Calculated properties

DD-RSH-CAM gives a substitutional germanium impurity at the boron site (Ge_B) in monoclinic B1 F13 Sn5 [P2₁/c] a trap level E_t − E_v (+/-) of 3.24 eV and a trap depth E_c − E_t (+/-) of 3.24 eV. hybrid DFT (HSE06) gives a lithium vacancy (V_Li) in rhombohedral Al1 H6 K2 Li1 [R-3m] (remark: further charges may be stable) a trap level E_t − E_v (+/-) of 1.70 eV and a trap depth E_c − E_t (+/-) of 1.99 eV. r2SCAN+rVV10 with HSE06 band edges gives interstitial O in TiSnO3 [P21/m] a trap level E_t − E_v (0/2-) of 1.68 eV and a trap depth E_c − E_t (0/2-) of 1.41 eV. DD-RSH-CAM predicts that a substitutional oxygen impurity at the nitrogen site (O_N) in monoclinic Li1 N3 [C2/m] (Wyckoff site 4i, x = 0.38, y = 0, z = 0.26) has a trap level E_t − E_v (+/0) of 2.84 eV, a donor ionization energy (+/0) of 4.19 eV, an acceptor ionization energy (0/-) of 3.47 eV, a trap depth E_c − E_t (0/-) of 3.56 eV, a trap level E_t − E_v (-/2-) of 5.67 eV and a trap depth E_c − E_t (-/2-) of 1.36 eV. hybrid DFT (HSE06) gives O vacancy in TbPO4 [I41/amd] (remark: further charges may be stable; 4f levels left out) a trap level E_t − E_v (2+/0) of 2.96 eV, a trap depth E_c − E_t (2+/0) of 4.92 eV, an acceptor ionization energy (0/-) of 6.98 eV and a trap depth E_c − E_t (0/-) of 0.90 eV. DD-RSH-CAM predicts that a substitutional fluorine impurity at the oxygen site (F_O) in monoclinic NH₄Y(C₂O₄)(SO₄)·H₂O [P2₁/c] (Wyckoff 4e, x = 0.18, y = 0.08, z = 0.95) has a trap level E_t − E_v (+/0) of 5.47 eV, a donor ionization energy (+/0) of 2.56 eV, an acceptor ionization energy (0/-) of 5.93 eV and a trap depth E_c − E_t (0/-) of 2.09 eV. hybrid DFT (HSE06) gives a substitutional aluminum impurity at the magnesium site (Al_Mg) in orthorhombic Be1 Mg1 O2 [Pna2₁] a trap level E_t − E_v (+/0) of 6.43 eV and a donor ionization energy (+/0) of 0.12 eV. hybrid DFT (HSE06) gives a substitutional barium impurity at the rubidium site (Ba_Rb) in monoclinic Ag4 Rb2 S3 [C2/m] a trap level E_t − E_v (+/0) of 0.92 eV and a donor ionization energy (+/0) of 0.02 eV. hybrid DFT (HSE06) gives interstitial germanium (Geᵢ) in tetragonal Cd1 Ge1 N2 [I-42d] (remark: further charges may be stable) a trap level E_t − E_v (4+/2+) of 0.95 eV, a trap depth E_c − E_t (4+/2+) of 1.08 eV, a trap level E_t − E_v (2+/+) of 1.96 eV, a trap depth E_c − E_t (2+/+) of 0.06 eV, a trap level E_t − E_v (+/0) of 2.01 eV and a donor ionization energy (+/0) of 0.02 eV. r2SCAN+rVV10 with HSE06 band edges gives a copper-on-zinc antisite (Cu_Zn) in tetragonal Ag1 Cu1 Sn1 Te4 Zn1 [I-4] an acceptor ionization energy (0/-) of 0.06 eV and a trap depth E_c − E_t (0/-) of 0.38 eV. hybrid DFT (HSE06) predicts that Lu on Ti's site in amorphous TiO2 (mean over sites) (remark: this method failed its lab check; a learned potential made the glass) has an acceptor ionization energy (0/-) of 1.10 eV and a trap depth E_c − E_t (0/-) of 3.14 eV. hybrid DFT (HSE06) gives a silicon vacancy (V_Si) in monoclinic Cu2 Mg1 S3 Se1 Si1 [Cm] a trap level E_t − E_v (3-/4-) of 2.31 eV and a trap depth E_c − E_t (3-/4-) of 0.38 eV. hybrid DFT (HSE06) predicts that C on O's site in alpha-Bi2O3 [P21/c] (site 4e at 0.28 0.2 0.21) (remark: further charges may be stable) has a trap level E_t − E_v (4+/3+) of 1.28 eV, a trap depth E_c − E_t (4+/3+) of 2.09 eV, a trap level E_t − E_v (3+/2+) of 1.54 eV, a trap depth E_c − E_t (3+/2+) of 1.83 eV, a trap level E_t − E_v (2+/2-) of 1.88 eV and a trap depth E_c − E_t (2+/2-) of 1.49 eV. r2SCAN with HSE06 band edges gives a substitutional nickel impurity at the vanadium site (Ni_V) in triclinic Ba1 O21 V8 [P-1] (Wyckoff site 2i, x = 0.46, y = 0.18, z = 0.08) (remark: further charges may be stable) a trap level E_t − E_v (3+/2+) of 0.98 eV, a trap depth E_c − E_t (3+/2+) of 1.43 eV, a trap level E_t − E_v (2+/+) of 1.15 eV, a trap depth E_c − E_t (2+/+) of 1.27 eV, a trap level E_t − E_v (+/-) of 1.50 eV and a trap depth E_c − E_t (+/-) of 0.91 eV. hybrid DFT (HSE06) gives the calcium–vacancy complex (Ca_Y–V_O) in cubic Y₂O₃ a trap level E_t − E_v (+/0) of 3.48 eV, a donor ionization energy (+/0) of 2.18 eV, an acceptor ionization energy (0/-) of 4.62 eV and a trap depth E_c − E_t (0/-) of 1.04 eV. hybrid DFT (HSE06) predicts that interstitial aluminum (Alᵢ) in alpha-Li₃AlF₆ has a trap level E_t − E_v (3+/+) of 7.10 eV, a trap depth E_c − E_t (3+/+) of 3.59 eV, a trap level E_t − E_v (+/0) of 8.46 eV and a donor ionization energy (+/0) of 2.23 eV. hybrid DFT (HSE06) predicts that a substitutional vanadium impurity at the nickel site in O1-NiO₂ [P-3m1] has a trap level E_t − E_v (+/0) of 1.28 eV, a donor ionization energy (+/0) of 1.20 eV, an acceptor ionization energy (0/-) of 2.29 eV and a trap depth E_c − E_t (0/-) of 0.19 eV. hybrid DFT (HSE06) predicts that F on Te's site in Ba2OTe [P4/nmm] has a trap level E_t − E_v (+/0) of 2.56 eV and a donor ionization energy (+/0) of 0.05 eV. DFT (r2SCAN) gives the chlorine–magnesium complex (Cl_O–Mg_Ga) in β-Ga₂O₃ [C2/m] a trap level E_t − E_v (+/0) of -0.08 eV. DFT (r2SCAN) predicts that the vacancy–hydrogen complex (V_C–Hᵢ) in zinc-blende SiC has a trap level E_t − E_v (+/0) of 1.62 eV. hybrid DFT (HSE06) gives a substitutional nitrogen impurity at the sulfur site (N_S) in tetragonal Be1 S4 Zn3 [I-42m] a trap level E_t − E_v (+/-) of 0.63 eV and a trap depth E_c − E_t (+/-) of 3.37 eV. hybrid DFT (HSE06) gives a substitutional oxygen impurity at the nitrogen site (O_N) in monoclinic Ba1 N6 [P2₁/m] (Wyckoff 2e, x = 0.78, y = 0.25, z = 0.58) a trap level E_t − E_v (+/0) of 2.07 eV, a donor ionization energy (+/0) of 3.02 eV, an acceptor ionization energy (0/-) of 3.02 eV and a trap depth E_c − E_t (0/-) of 2.07 eV. r2SCAN+rVV10 with HSE06 band edges gives a substitutional thulium impurity at the terbium site (Tm_Tb) in rhombohedral K1 S2 Tb1 [R-3m] (remark: 4f levels left out) a trap level E_t − E_v (+/0) of 0.01 eV and a donor ionization energy (+/0) of 3.19 eV. hybrid DFT (HSE06) predicts that interstitial zinc (Znᵢ) in orthorhombic O5 Se2 Zn1 [Pbcn] (remark: further charges may be stable) has a trap level E_t − E_v (2+/0) of 2.19 eV and a trap depth E_c − E_t (2+/0) of 2.22 eV. PBE0 predicts that the aluminum–magnesium complex (Al_Zr–Mg_Zr) in monoclinic ZrO₂ (remark: the host may rearrange around Al_Zr–Mg_Zr(-1)) has a trap level E_t − E_v (-/3-) of 2.36 eV. hybrid DFT (HSE06) gives a tin vacancy (V_Sn) in orthorhombic S3 Sn1 Sr1 [Pnma] a trap level E_t − E_v (3+/2+) of 0.03 eV, a trap depth E_c − E_t (3+/2+) of 1.58 eV, a trap level E_t − E_v (2+/0) of 0.94 eV, a trap depth E_c − E_t (2+/0) of 0.67 eV, a trap level E_t − E_v (0/2-) of 1.34 eV and a trap depth E_c − E_t (0/2-) of 0.27 eV. r2SCAN with HSE06 band edges gives Ca on Ga's site in CaGa2O4 [P21/c] (site 4e at 0.3 0.1 0.89) (remark: further charges may be stable) a trap level E_t − E_v (+/-) of 1.42 eV and a trap depth E_c − E_t (+/-) of 3.46 eV. r2SCAN with HSE06 band edges predicts that a hafnium-on-strontium antisite (Hf_Sr) in tetragonal SrHfO₃ [I4/mcm] (remark: The perfect crystal gains by a distortion that a defect or a carrier set off in another calculation, so it is probably unstable at 0 K, and these numbers are for the undistorted form) has a trap level E_t − E_v (-/2-) of 5.44 eV. hybrid DFT (HSE06) predicts that copper in an interstitial position (Cuᵢ) in Na3As-type Li₃P has a trap level E_t − E_v (+/0) of 1.27 eV and a donor ionization energy (+/0) of 0.04 eV. hybrid DFT (HSE06) gives a substitutional aluminum impurity at the hafnium site (Al_Hf) in rhombohedral B6 Hf1 O18 Sr7 [R-3] (remark: further charges may be stable) an acceptor ionization energy (0/-) of 0.83 eV and a trap depth E_c − E_t (0/-) of 5.30 eV. hybrid DFT (HSE06) predicts that a zinc vacancy (V_Zn) in trigonal Mg2 P2 Zn1 [P3m1] (remark: further charges may be stable) has a trap level E_t − E_v (4+/2+) of 0.07 eV, a trap depth E_c − E_t (4+/2+) of 1.58 eV, a trap level E_t − E_v (2+/2-) of 0.11 eV and a trap depth E_c − E_t (2+/2-) of 1.54 eV. hybrid DFT (HSE06) gives a substitutional yttrium impurity at the aluminum site (Y_Al) in wurtzite AlN [P6₃mc] (remark: at or just beyond a band edge in HSE06) an acceptor ionization energy (0/-) of 5.86 eV and a trap depth E_c − E_t (0/-) of -0.26 eV.